When Zr2Ta4Al7 (R-3m) is calculated with r2SCAN (remark: the magnetic order is undecided), the net moment per formula unit is 0.57 μB.
We ran r2SCAN on ZnAl2SnP4 (I-42m) and found that its net magnetic moment is 0.00 μB per formula unit.
When Lu4Nb3VO16 (C2) is calculated with r²SCAN+rVV10, the total spin moment per formula unit is 0.00 μB.
We ran LDA on AuCsSe3U (Cmcm) and found that its magnetic moment is 2.00 μB/formula unit.
We ran r²SCAN+rVV10 on Tl2Au2ThTe4 (I-42d) and found that its magnetic moment is 0.00 μB/formula unit.
When Ba7Mn4O15 (P2_1/c) is calculated with r²SCAN+U, the magnetic moment is 0.00 μB/formula unit.
When barium manganese carbonate (BaMn(CO3)2) (R-3c) is calculated with r2SCAN, the net moment m per formula unit is 0.00 μ_B.
When GeSn2Sr5 (P2_1/c) is calculated with r2SCAN, the net moment m per formula unit is 0.00 μ_B.
We ran r²SCANh on gamma-diindium triselenide (P6_1) and found that its net moment is 0.00 μB/formula unit.
When Co4O8SiTi (P1) is calculated with PBE+U, the total magnetic moment is 0.00 μB per formula unit.
When Eu4Ge4O11 (Cmm2) is calculated with r2SCAN, the total spin moment is 26.68 μB per formula unit.
We ran r2SCAN on Na4O5U (I4/m) and found that its magnetic moment is 0.00 μB per formula unit.
We ran r2SCAN on WIr3Al3Si2 (Cmmm) and found that its total spin moment per formula unit is 0.00 μB.
When cadmium metagermanate ilmenite (R-3) is calculated with r2SCAN, the magnetic moment is 0.00 μB/formula unit.
When BiAuO2 (P-1) is calculated with r2SCAN, the magnetic moment is 0.00 μB/formula unit.
When CoK2Mn2S4 (C222) is calculated with r2SCAN, the total spin moment is 0.00 μB per formula unit.
We ran LDA on FeNbO6Pb2 (Fm-3m) (remark: another spin order may be lower) and found that its total magnetic moment is 4.55 μB per formula unit.
When Ag2MgW (Pmma) is calculated with r2SCAN, the net moment is 0.00 μB/formula unit.
When Bi3O36SbTa12 (Cm) is calculated with r²SCANh, the magnetic moment is 0.00 μB per formula unit.
We ran HSE06+D3 on rhombohedral barium titanium oxide (R3m) and found that its total magnetic moment is 0.00 μB per formula unit.
When cadmium(II) telluride (CdTe) is calculated with PBE, the net moment m per formula unit is 0.00 μ_B.
When dipotassium disilicate (K2Si2O5) (C2/c) is calculated with r²SCAN+rVV10, the magnetic moment is 0.00 μB per formula unit.
We ran AM05 on Au8Cr (I4/mmm) and found that its total magnetic moment is 4.34 μB/formula unit.
We ran r2SCAN on MoRhP (Pnma) and found that its total magnetic moment is 0.00 μB/formula unit.
We ran r2SCAN on Cs3Sb2Sc (Ibam) and found that its total magnetic moment per formula unit is 0.00 μB.
We ran r²SCAN+U on B2CrGaO6 (R-3) and found that its total magnetic moment is 3.0 μB per formula unit.
When As2CaGe (I-42d) is calculated with r²SCAN+rVV10, the magnetic moment is 0.00 μB per formula unit.
When AcAs (Fm-3m) is calculated with HSE06, the total spin moment per formula unit is 0.00 μB.
When Sr3ZrOsO7 (I4mm) is calculated with PBEsol, the total spin moment per formula unit is 0.23 μB.
We ran N12 on Lu2MnNi2 (Immm) (remark: another spin order may be lower) and found that its net magnetic moment is 2.79 μB/formula unit.
We ran r2SCAN on Cu2Ti (Cmcm) and found that its total magnetic moment is 0.00 μB/formula unit.
When ErNaSe2 (R-3m) is calculated with r²SCAN+rVV10 (remark: 4f moments left out), the net magnetic moment is 0.00 μB per formula unit.